Calculations on FeTeS (P2/m) with mBEEF yield a cell volume of 105.4 Å³, a number of formula units Z of 2 and a volume per atom of 17.57 Å³.
Calculations on PdAg2Sn (Fm-3m) with LDA yield a cell volume (Z = 4) of 268.2 Å³.
Calculations on CaBi2S4 (R-3m) with rev-vdW-DF2 yield a unit cell volume (hexagonal axes, Z = 3) of 531.6 Å³.
Calculations on TbAgTe2 (P-421m) with rev-vdW-DF2 yield a unit cell volume (8 atoms) of 233.0 Å³.
With r2SCAN, we obtain for orthorhombic CaHfO3 (Pnma) a cell volume V of 253.8 Å³ and a number of atoms in the cell of 20.
Calculations on Ba2AgCuTe2F2 (P-4m2) with PBEsol yield a unit-cell volume of 184.0 Å³, a number of atoms in the cell of 8 and a volume per atom of 23.00 Å³.
With r2SCAN, we obtain for Cs2HfCl6 (Fm-3m) a cell volume of 1155 Å³ and a number of formula units Z of 4.
With PBEsol, we obtain for La2TaNb3Rh4 (C222) a unit-cell volume of 409.6 Å³ and a number of formula units Z of 2.
With PET-OMAD-S (machine-learned potential), we obtain for Ba2HfTiRh2Sb4 (C222) a volume of the unit cell of 512.2 Å³, a number of atoms in the cell of 20 and a volume per atom of 25.61 Å³.
Calculations on DyWB4 (Pbam) with r2SCAN yield a unit cell volume of 253.4 Å³ and a number of atoms in the cell of 24.
With OFR2, we obtain for WC-type molybdenum mononitride (P-6m2) a unit cell volume (Z = 1) of 20.07 Å³.
With TM, we obtain for Tl2MnF6 (P-3m1) a unit cell volume of 134.0 Å³ and a number of formula units Z of 1.
Calculations on W5Cu (P4/mmm) with PBEsol yield a cell volume V of 90.13 Å³ and a number of formula units Z of 1.
With Stillinger-Weber (force field), we obtain for Cd4Zn2Se2Te3S (P1) a unit cell volume (12 atoms) of 339.7 Å³.
Calculations on TaNbN2 (P3m1) with PET-OMat-S (machine-learned potential) yield a unit cell volume of 160.4 Å³ and a number of formula units Z of 3.
Calculations on Ti3C2N (P-3m1) with r2SCAN yield a cell volume V (12 atoms) of 119.6 Å³.
With r²SCAN+D4, we obtain for Au5Bi2Sb4 (P-3m1) a cell volume (Z = 1) of 268.6 Å³.
With PBEsol, we obtain for MgCdZn3SSe4 (Cm) a unit cell volume of 469.7 Å³ and a number of formula units Z of 2.
With PBEsol, we obtain for Cr5B3 (I4/mcm) a conventional cell volume (32 atoms) of 285.6 Å³.
Calculations on In2SeS (P1) with rev-vdW-DF2 yield a cell volume V of 101.2 Å³, a number of formula units Z of 1 and a volume per atom of 25.29 Å³.
With MACE-MPA-0 (machine-learned potential), we obtain for IrPb2 (C2/m) a conventional cell volume (12 atoms) of 285.3 Å³ and a volume per atom of 23.77 Å³.
Calculations on Ba2TiSnO6 (Fm-3m) with LDA yield a unit-cell volume (Z = 4) of 522.0 Å³.
With r2SCAN, we obtain for Cu2SnTe3 (Cc) a cell volume V of 689.2 Å³ and a number of formula units Z of 4.
With GAM, we obtain for gamma′-tetracobalt nitride a conventional cell volume (5 atoms) of 52.70 Å³.
With PBEsol, we obtain for NpN (Fm-3m) a unit cell volume (8 atoms) of 110.3 Å³ and a volume per atom of 13.79 Å³.
Calculations on TcNi6Ga (P4/mmm) with r2SCAN yield a cell volume V (Z = 1) of 89.92 Å³.
Calculations on Ti2NbAu (P4/mmm) with r2SCAN yield a volume of the conventional unit cell of 67.96 Å³, a number of formula units Z of 1 and a volume per atom of 16.99 Å³.
Calculations on ScInS2 (R3m) with r²SCAN+rVV10 yield a volume of the unit cell (hexagonal axes, Z = 3) of 268.3 Å³.
Calculations on yttrium hydride oxide (YHO) (P21/c) with PBE0 yield a conventional cell volume (Z = 4) of 166.2 Å³ and a volume per atom of 13.85 Å³.
Calculations on KCuS2 (Cmcm) with PBEsol yield a cell volume V (16 atoms) of 457.9 Å³.
Calculations on manganese selenophosphate (MnPSe3) (C2/m) with rev-vdW-DF2 yield a volume of the unit cell of 456.3 Å³, a number of atoms in the cell of 20 and a volume per atom of 22.81 Å³.
Calculations on cubic trivanadium silicide with TM yield a volume of the conventional unit cell (Z = 2) of 102.7 Å³.